| Formula | Symmetry | Functional | Result |
|---|---|---|---|
| scheelite-type BaMoO4 | I41/a | HSE06 | cell volume V (Z = 4) 404.0 Å³ |
| TiZr2HfO8 | I-4, No. 82 | LDA | cell volume 253.8 Å³; number of formula units Z 2 |
| Mo4Al | I4/m, No. 87 | r²SCAN | unit-cell volume (10 atoms) 154.2 Å³; volume per atom 15.42 Å³ |
| Rb2TeBr3Cl3 | Cm, No. 8 | MACE-MPA-0 (machine-learned potential) | volume of the conventional unit cell (18 atoms) 653.2 Å³ |
| Mg4SSe3 | P3m1, No. 156 | r²SCAN | unit cell volume 202.0 Å³; number of formula units Z 1 |
| Al4CdSb4S | R3m, No. 160 | r²SCAN | cell volume V (hexagonal axes) 859.8 Å³; number of formula units Z 3 |
| InGaN2 | I-42d | MACE-MPA-0 (machine-learned potential) | volume of the unit cell (16 atoms) 219.4 Å³ |
| Au5Ca | F-43m, No. 216 | r²SCAN | cell volume V 473.5 Å³; number of formula units Z 4 |
| MgK2GeS4 | I-42m, No. 121 | LDA | unit-cell volume 352.7 Å³; number of formula units Z 2 |
| B3AlN3As | Cm | r²SCAN | cell volume V (Z = 2) 141.0 Å³ |
| TlGa3In2Sb6 | Pmm2, No. 25 | PBE | volume of the conventional unit cell (12 atoms) 408.2 Å³ |
| ZnPd2LaMg | I-4m2, No. 119 | PBEsol | unit cell volume 197.1 Å³; number of atoms in the cell 10; volume per atom 19.71 Å³ |
| demicheleite-(I) (BiSI) | Pnma, No. 62 | AM05 | unit cell volume (Z = 4) 397.3 Å³ |
| Ga4CdAs4S | R3m, No. 160 | PBEsol | unit cell volume (hexagonal axes, Z = 3) 691.6 Å³; volume per atom 23.05 Å³ |
| ScTa2C3 | R3m | r²SCAN | unit cell volume (hexagonal axes, Z = 3) 210.4 Å³ |
| ZnCd4S3Se2 | Cm, No. 8 | r²SCAN | unit cell volume (20 atoms) 507.3 Å³; volume per atom 25.37 Å³ |
| ZnLu2BaO5 | P4/mbm, No. 127 | r²SCAN | unit cell volume (Z = 2) 236.5 Å³ |
| HeAs2Se3 | Pmn2_1, No. 31 | r²SCAN+rVV10 | volume of the unit cell 307.1 Å³; number of atoms in the cell 12 |
| AlCu2MgSi3AsP8 | P-4, No. 81 | r²SCAN | volume of the unit cell 305.3 Å³; number of atoms in the cell 16 |
| PuLi2NaCl6 | R3, No. 146 | r²SCAN+U | cell volume V (hexagonal axes, Z = 3) 711.6 Å³ |
| Cu4CaP2 | P4_2/mnm, No. 136 | r²SCAN | cell volume V (Z = 2) 198.1 Å³; volume per atom 14.15 Å³ |
| Sn2PbBaO6 | P4/mmm, No. 123 | PBEsol | unit cell volume 137.8 Å³; number of atoms in the cell 10 |
| Sn3CuSr2 | Cm, No. 8 | PBEsol | unit cell volume (Z = 2) 320.2 Å³; volume per atom 26.68 Å³ |
| GeSi5C2 | P3m1, No. 156 | HSE06 | conventional cell volume 119.7 Å³; number of atoms in the cell 8 |